{"formula": "BaLaCuO2(BO3)", "sg": "P4bm", "case": "at 300 K", "xc": "r²SCAN", "frequency below which heat is carried in 100 nm grains (50%) [cm-1]": 77, "frequency below which heat is carried in 100 nm grains (90%) [cm-1]": 368}
{"formula": "Au2BaP4", "sg": "Fddd", "case": "at a temperature of 600 K", "xc": "r²SCAN", "frequency below which heat is carried in 100 nm grains (50%) [cm-1]": 111, "frequency below which heat is carried in 100 nm grains (90%) [cm-1]": 230}
{"formula": "As6Sn2Sr5", "sg": "Pbam", "case": "at a temperature of 300 K", "xc": "r²SCAN+rVV10", "frequency below which heat is carried in 100 nm grains (50%) [cm-1]": 50, "frequency below which heat is carried in 100 nm grains (90%) [cm-1]": 112}
{"formula": "CdIrO6Sr3", "sg": "R-3c", "case": "at a temperature of 600 K", "xc": "r²SCAN", "frequency below which heat is carried in 100 nm grains (50%) [cm-1]": 66, "frequency below which heat is carried in 100 nm grains (90%) [cm-1]": 209}